| Formula | Method | Remark | k_AF (T = 100 K) [W/mK] | k_AF (T = 150 K) [W/mK] | k_AF (T = 200 K) [W/mK] | k_AF (T = 250 K) [W/mK] | k_AF (T = 400 K) [W/mK] | k_AF (T = 500 K) [W/mK] |
|---|---|---|---|---|---|---|---|---|
| amorphous C42H29Si29 at 2.034 g/cm³ | r²SCAN+rVV10 | a learned potential made the glass; this method failed its lab check; its conductivities tend to be low | 0.331 | 0.501 | 0.625 | 0.713 | 0.857 | 0.903 |